Simulation summary

According to DFT (r2SCAN), NiPtAu2 in P4mm has a unit cell volume of 61.20 Å³, a number of atoms in the cell of 4 and a volume per atom of 15.30 Å³.

At the hybrid DFT (HSE06) level, aluminium oxide hydroxide (AlO(OH)) in Fdd2 shows a unit cell volume (Z = 16) of 444.2 Å³ and a volume per atom of 6.940 Å³.

According to GFN1-xTB (tight binding), Cu2ClBr in R-3m has a unit cell volume (hexagonal axes) of 219.0 Å³ and a number of atoms in the cell of 12.

At the DFT-PBEsol level, Au2Ge3 in P63/mmc shows a unit cell volume (10 atoms) of 196.8 Å³.

According to DFT (r2SCAN), ScMoSi in Pnma has a unit cell volume of 202.4 Å³ and a number of formula units Z of 4.

At the DFT (LDA) level, La2NiO2 in I4/mmm shows a unit cell volume of 187.3 Å³ and a number of formula units Z of 2.

According to DFT-PBEsol, In3GaSe4 in I422 has a unit cell volume of 405.9 Å³ and a number of formula units Z of 2.

According to hybrid DFT (HSE06), TbAgSe2 in I41md has a unit cell volume (Z = 4) of 401.3 Å³ and a volume per atom of 25.08 Å³.

According to OFR2, Sr2Zn2In2Cd3Ga in C2 has a unit cell volume (20 atoms) of 475.7 Å³ and a volume per atom of 23.79 Å³.

According to optPBE-vdW, NaAuBaTeSe in P2 has a unit cell volume of 335.3 Å³, a number of formula units Z of 2 and a volume per atom of 33.53 Å³.

At the r2SCAN+rVV10 level, trizinc diarsenide (Zn3As2) in I41/acd shows a unit cell volume of 3190 Å³ and a number of formula units Z of 32.

At the N12 level, Y6In2GaP3 in C2/m shows a unit cell volume of 582.4 Å³ and a number of atoms in the cell of 24.

According to DFT-PBEsol, Cu3SbSe4 in Amm2 has a unit cell volume (16 atoms) of 339.6 Å³ and a volume per atom of 21.23 Å³.

At the CHGNet 0.3.0 (machine-learned potential) level, LiAs3O8 in C2/m shows a unit cell volume (Z = 2) of 294.6 Å³.

At the DFT (r2SCAN) level, SrCaAu2Ga2 in P-3m1 shows a unit cell volume (6 atoms) of 139.0 Å³.

At the DFT (r2SCAN) level, TiGeSi in Fdd2 shows a unit cell volume (24 atoms) of 357.6 Å³ and a volume per atom of 14.90 Å³.

According to r2SCAN+rVV10, rubidium cobalt trichloride (RbCoCl3) in Pm-3m has a unit cell volume (5 atoms) of 115.1 Å³ and a volume per atom of 23.01 Å³.

At the hybrid DFT (HSE06) level, Cs4AgI3 in Cmmm shows a unit cell volume of 957.2 Å³ and a number of atoms in the cell of 16.

At the BEEF-vdW level, TaW2Nb2 in I4/mmm shows a unit cell volume (Z = 2) of 172.8 Å³.

According to DFT (r2SCAN), BaIn2O4 in Fd-3m has a unit cell volume (Z = 8) of 900.5 Å³ and a volume per atom of 16.08 Å³.

According to hybrid DFT (HSE06), Zr5Ga in Cmmm has a unit cell volume (12 atoms) of 258.3 Å³.

At the PET-OMat-S (machine-learned potential) level, normal spinel Mg2SnO4 in Fd-3m shows a unit cell volume of 652.0 Å³, a number of atoms in the cell of 56 and a volume per atom of 11.64 Å³.

At the MACE-MPA-0+D3(BJ) (machine-learned potential) level, SnBeS2 in Cm shows a unit cell volume (Z = 2) of 159.0 Å³.

According to hybrid DFT (HSE06), Ba2WO5 in Pnma has a unit cell volume (Z = 4) of 491.5 Å³ and a volume per atom of 15.36 Å³.